DFT results

According to r2SCAN+rVV10, BP [Fmm2] has a unit cell volume of 133.5 Å³, a number of formula units Z of 4 and a volume per atom of 16.68 Å³.
According to r²SCAN, Na2ThGeS4 [P2/m] has a unit cell volume (8 atoms) of 186.6 Å³.
According to r²SCAN, SrRh2 [Fd-3m] has a unit cell volume of 454.8 Å³ and a number of atoms in the cell of 24.
According to DFT-LDA, GeGa4Te7 [P-3m1] has a unit cell volume (Z = 1) of 306.0 Å³.
At the GGA-PBEsol level, Ag2HgSiS4 [I-42m] shows a unit cell volume (16 atoms) of 346.9 Å³.
According to r²SCAN, NbAg5Zn4 [P4/mmm] has a unit cell volume (Z = 1) of 159.0 Å³.
According to GAM, Ba2AlTe4 [P2_1/m] has a unit cell volume (Z = 2) of 563.0 Å³ and a volume per atom of 40.22 Å³.
At the GGA-PBEsol level, NaV2O5 [Pmmn] shows a unit cell volume of 195.0 Å³, a number of atoms in the cell of 16 and a volume per atom of 12.19 Å³.
At the GGA-PBE level, TaMo [Cmmm] shows a unit cell volume (4 atoms) of 67.60 Å³.
According to PET-MAD-S 1.6 (machine-learned potential), In5Al2As5Bi2 [R3m] has a unit cell volume (hexagonal axes) of 1232 Å³, a number of formula units Z of 3 and a volume per atom of 29.34 Å³.
At the SevenNet-0 (machine-learned potential) level, fluorite-type MgF2 shows a unit cell volume of 125.9 Å³ and a number of formula units Z of 4.
According to SevenNet-l3i5 (machine-learned potential), Sc5SnTe5 [C2/m] has a unit cell volume of 616.8 Å³ and a number of formula units Z of 2.
According to r²SCAN, PtTl2 [Fm-3m] has a unit cell volume of 295.0 Å³ and a number of atoms in the cell of 12.
At the GGA-PBE level, L12 Zr3Al shows a unit cell volume of 84.11 Å³ and a number of atoms in the cell of 4.
According to r²SCAN, Cd2ZnSe2S [Cmc21] has a unit cell volume of 608.9 Å³ and a number of atoms in the cell of 24.
According to GGA-PBE, CaBe2CS [P3m1] has a unit cell volume (Z = 1) of 64.78 Å³.